We ran rVV10 on Sn₂TiS₄Se₂ (No. 12) and found that its unit-cell volume (18 atoms) is 423.8 Å³. When UAs₂ (No. 129) is calculated with LDA, the unit-cell volume (6 atoms) is 118.6 Å³ and the volume per atom is 19.76 Å³. When ThAl4Si2 (Cmmm) is calculated with r2SCAN, the unit-cell volume (14 atoms) is 249.6 Å³. When AlCr₃O₆ (No. 3) is calculated with r2SCAN+U, the unit-cell volume is 188.2 Å³ and the number of formula units Z is 2.